1. CoIr₃ [P6₃/mmc]: r²SCAN Co–Ir nearest-neighbor distance 2.65 angstrom
2. GdBi [Fm3̄m]: r²SCAN+rVV10 Gd–Bi nearest-neighbor distance 3.17 angstrom
3. LaIrSi [P2₁/c]: r²SCAN Ir–Si nearest-neighbor distance 2.33 angstrom, La–Ir nearest-neighbor distance 2.95 angstrom
4. LaRu₂In₂B [P4/mmm]: r²SCAN Ru–B nearest-neighbor distance 2.15 angstrom, Ru–In nearest-neighbor distance 2.69 angstrom, La–B nearest-neighbor distance 3.03 angstrom
5. Si₂As₂O₇ [P1̄]: r²SCAN+rVV10 Si–O nearest-neighbor distance 1.61 angstrom, As–O nearest-neighbor distance 1.76 angstrom
6. CaCuRhF₆ [P4₂nm]: r²SCAN Rh–F nearest-neighbor distance 2.02 angstrom, Cu–F nearest-neighbor distance 2.11 angstrom, Ca–F nearest-neighbor distance 2.22 angstrom
7. Mg₂CuIn₃ [Cmcm]: r²SCAN Cu–In nearest-neighbor distance 2.78 angstrom, Mg–Cu nearest-neighbor distance 2.87 angstrom
8. SiP [R-3m]: r²SCAN+rVV10 Si–P nearest-neighbor distance 2.26 angstrom
9. CaCrZr₂N₄ [Cmcm]: r²SCAN Cr–N nearest-neighbor distance 1.87 angstrom, Zr–N nearest-neighbor distance 2.12 angstrom, Ca–N nearest-neighbor distance 2.53 angstrom
10. Rb₈ZrMo₆O₂₄ [C2/m]: r²SCAN Mo–O nearest-neighbor distance 1.74 angstrom, Zr–O nearest-neighbor distance 2.09 angstrom, Rb–O nearest-neighbor distance 2.75 angstrom
11. Cu2Au5Al [Pbam]: r²SCAN Au–Al nearest-neighbor distance 2.61 angstrom, Cu–Au nearest-neighbor distance 2.70 angstrom
12. Gd2Ir2O7 [Fd-3m]: r²SCAN Ir–O nearest-neighbor distance 2.01 angstrom, Gd–O nearest-neighbor distance 2.22 angstrom
13. KNp₄O₁₂ [Im3̄m]: r²SCAN Np–O nearest-neighbor distance 2.07 angstrom, K–O nearest-neighbor distance 2.88 angstrom
14. Rb₂PaF₇ [C2/c]: r²SCAN Pa–F nearest-neighbor distance 2.16 angstrom, Rb–F nearest-neighbor distance 2.80 angstrom
15. half-Heusler MgNiSb [F4̄3m]: r²SCAN Mg–Ni nearest-neighbor distance 2.61 angstrom, Ni–Sb nearest-neighbor distance 2.61 angstrom
16. FrK₅Br₆ [C2/m]: r²SCAN+rVV10 K–Br nearest-neighbor distance 3.17 angstrom, Fr–Br nearest-neighbor distance 3.54 angstrom
17. Pd₃Ag₄ [C2/m]: r²SCAN distance between nearest silver atoms 2.68 angstrom, Pd–Ag nearest-neighbor distance 2.70 angstrom, distance between nearest palladium atoms 2.71 angstrom
18. Nb₃V₃Sn₂ [Pmm2]: r²SCAN distance between nearest vanadium atoms 2.45 angstrom, Nb–V nearest-neighbor distance 2.53 angstrom, distance between nearest niobium atoms 2.55 angstrom, V–Sn nearest-neighbor distance 2.84 angstrom
19. Hf₂FePd [P4/mmm]: r²SCAN Hf–Fe nearest-neighbor distance 2.74 angstrom, Hf–Pd nearest-neighbor distance 2.87 angstrom
20. WMoS₄ [P3̄m1]: r²SCAN+rVV10 Mo–S nearest-neighbor distance 2.40 angstrom, W–S nearest-neighbor distance 2.41 angstrom
21. Cd₂ICl₃ [C2/m]: r²SCAN+rVV10 Cd–Cl nearest-neighbor distance 2.59 angstrom, Cd–I nearest-neighbor distance 2.89 angstrom
22. CuScTiS₄ [Imma]: r²SCAN Cu–S nearest-neighbor distance 2.27 angstrom, Ti–S nearest-neighbor distance 2.43 angstrom, Sc–S nearest-neighbor distance 2.54 angstrom
23. LaAgSe₂ [R3̄m]: r²SCAN+rVV10 Ag–Se nearest-neighbor distance 2.93 angstrom, La–Se nearest-neighbor distance 3.00 angstrom
24. SrCaAu₁₀ [Pmmm]: r²SCAN distance between nearest gold atoms 2.79 angstrom, Ca–Au nearest-neighbor distance 3.16 angstrom, Sr–Au nearest-neighbor distance 3.27 angstrom
25. Tl₂PaPuSe₄ [P2/m]: r²SCAN+rVV10 Pa–Se nearest-neighbor distance 2.88 angstrom, Pu–Se nearest-neighbor distance 2.95 angstrom, Tl–Se nearest-neighbor distance 3.27 angstrom
26. Y2MgIn [Fm-3m]: r²SCAN Y–In nearest-neighbor distance 3.26 angstrom, Y–Mg nearest-neighbor distance 3.26 angstrom
27. Zr₅FePt₂ [Pbam]: r²SCAN Zr–Fe nearest-neighbor distance 2.30 angstrom, Zr–Pt nearest-neighbor distance 2.74 angstrom
28. V2CrB2 [P4/mbm]: r²SCAN distance between nearest boron atoms 1.79 angstrom, V–B nearest-neighbor distance 2.23 angstrom, Cr–B nearest-neighbor distance 2.27 angstrom
29. Tl₂PbNpCl₈ [P2/m]: r²SCAN+U Np–Cl nearest-neighbor distance 2.57 angstrom, Pb–Cl nearest-neighbor distance 2.82 angstrom, Tl–Cl nearest-neighbor distance 3.00 angstrom
30. FePd₅Se [P4/mmm]: r²SCAN Pd–Se nearest-neighbor distance 2.57 angstrom, Fe–Pd nearest-neighbor distance 2.73 angstrom, distance between nearest palladium atoms 2.73 angstrom
31. C8H10Br3NO8Pb [P-1]: r²SCAN+rVV10 H–O nearest-neighbor distance 0.97 angstrom, N–H nearest-neighbor distance 1.01 angstrom, C–O nearest-neighbor distance 1.25 angstrom, N–C nearest-neighbor distance 1.35 angstrom, distance between nearest carbon atoms 1.38 angstrom, C–Br nearest-neighbor distance 1.89 angstrom
32. LiAc₃Ti₂O₉ [P3̄m1]: r²SCAN Ti–O nearest-neighbor distance 1.87 angstrom, Li–O nearest-neighbor distance 2.05 angstrom, Ac–O nearest-neighbor distance 2.78 angstrom